Calculated properties

monoclinic LaZnAl(110) surface in C2/m, #12, slab thickness = 3.9 Å; DFT-HSE06; theoretical energy band gap: 0.00 eV
trigonal Fr2KI3 in P-3m1, #164; r²SCAN+rVV10; hole effective mass in the ab plane: 4.2 m_e; hole mass parallel to the c-axis: 4.1 m_e
Ti3Rh5 deposited on AlP(001); DFT-r2SCAN; interfacial energy per unit area (γ_int): 0.93 J/m2
amorphous Ti53Ta36Al11 oxide; r²SCAN+rVV10 (remark: a learned potential made the glass; this method failed its lab check; its conductivities tend to be low); Allen–Feldman thermal conductivity κ_AF at T = 600 K: 1.03 W m-1 K-1
XeF3(10-1) [P21/c]/BN(0001) [P63/mmc]; r²SCAN+rVV10 with HSE06 band edges; valence-band offset (XeF3 minus BN): -2.43 eV; conduction-band offset (XeF3 minus BN): -3.71 eV
monoclinic La3VO5(OH)3 in P21/m, #11; r²SCAN+U; per-atom electron population of the occupied O(2p) states: 4.8; band center ε_2p − E_VBM of occupied O states: -3.79 eV; per-atom electron population of the occupied H(1s) states: 0.3; band center ε_1s − E_VBM of occupied H states: -7.16 eV
cubic Sc2O3, defect pair of a Si-on-Sc substitution and a Zr-on-Sc substitution; DFT-HSE06; ε(2-/-) − E_v: 5.42 eV; E_c − ε(2-/-): 0.28 eV
monoclinic Ba2Pd2Zn in C2/c, #15; DFT-r2SCAN; B_0: 43 GPa
Cs2KSb2Cl9 in P-3m1; r²SCAN+rVV10 shifted to the HSE06 gap; n_⊥c (λ = 589 nm): 2.13; refractive index at 589 nm for light polarized along c: 2.12
Sr2Mg3Rh2 in C2/m; DFT-r2SCAN; product of resistivity and electron mean free path along the least favourable axis: 24.2 ×10⁻¹⁶ Ω m²
tetragonal LaRh2Zn4 in P42/mnm, #136; DFT-r2SCAN (remark: metallic, and in good metals electrons carry most of the heat); carrier thermal conductivity at 300 K according to the Wiedemann–Franz law: 36 W m-1 K-1; Pugh's ductility index (B/G): 4.49; longitudinal acoustic velocity: 4.14 km s⁻¹; shear wave velocity: 1.72 km s⁻¹; average speed of sound: 1.94 km s⁻¹; characteristic Debye temperature Θ: 225 K; κ_L,min: 0.64 W m-1 K-1
monoclinic In4Ga3P3As4 in Cm, #8, Sn-on-In substitution (next to 3 As and 1 P), substituted fraction x = 1/12; r²SCAN+D3(BJ)-ATM; theoretical largest E_g near the Fermi energy: 0.250 eV; theoretical E_gap (HOMO-LUMO): 0.000 eV
cubic AlF3 in Im-3, #204; DFT-r2SCAN; V_zz(Al): -0.026 ×10²¹ V/m²; asymmetry parameter of the electric field gradient at Al: 0.00; Al quadrupolar coupling constant C_Q (absolute value): 0.091 MHz; max. NQR freq. (Al): 0.027 MHz; V_zz(F): 12.2 ×10²¹ V/m²; asymmetry parameter of the electric field gradient at F: 0.07
monoclinic Ba4AgP in P2/m, #10; DFT-r2SCAN; E_form: -0.54 eV atom⁻¹
orthorhombic C7H10S2 in Fdd2, #43; r²SCAN+rVV10; per-atom electron population of the occupied C(2p) states: 3.1; per-atom electron population of the occupied H(1s) states: 0.7; band center ε_1s − E_VBM of occupied H states: -5.95 eV; per-atom electron population of the occupied S(3p) states: 4.2; band center ε_3p − E_VBM of occupied S states: -2.58 eV
trigonal Sr3Ga3Ge2NbO14 in P321, #150; r²SCAN+SOC; VB spin splitting: 12 meV; spin-splitting energy ΔE (CB): 0.00 meV
monoclinic RaP3 in P21/c, #14; r²SCAN+rVV10; ΔE_hull: 0.0 meV atom⁻¹; cohesive energy per atom: 3.86 eV atom⁻¹; ρ: 5.04 g/cc; formation energy per atom including spin-orbit coupling: -0.782 eV atom⁻¹
trigonal TlCoSbF6 in P3, #143; r²SCAN+U; hole effective mass in the ab plane: 5.6 m_e; hole mass parallel to the c-axis: 35 m_e
TlCr3O8 in P-3; r²SCAN+U; ΔE_hull: 7 meV atom⁻¹; ρ: 4.57 g/cc; formation energy per atom including spin-orbit coupling: -1.747 eV atom⁻¹
orthorhombic Y4GaGe3 in Pmm2, #25; DFT-r2SCAN; C44: 55.0 GPa; C55: 42.3 GPa; C66: 90.7 GPa
BaYF5 in P4/mmm; DFT-r2SCAN; theoretical energy band gap: 7.38 eV
orthorhombic Hg2GeO4 in Fddd, #70, H at an interstitial site, Δμ from equilibrium with the host's decomposition products; r²SCAN+rVV10 with HSE06 band edges; E_form (E_F at midgap): 0.04 eV
monoclinic BaYInO4 in P21/c, #14, T = 600 K; DFT-r2SCAN; cubic-to-harmonic force ratio in percent at classical thermal displacements: 23; four-phonon scattering as a percentage of all scattering of heat-carrying phonons: 12; coherences' conductivity κ_C as a percentage of total lattice thermal conductivity: 34
rock salt SnTe(111) surface, terminated by a half-occupied layer of Te over Sn; r²SCAN+rVV10; directionally averaged tensile surface stress: 0.6 N/m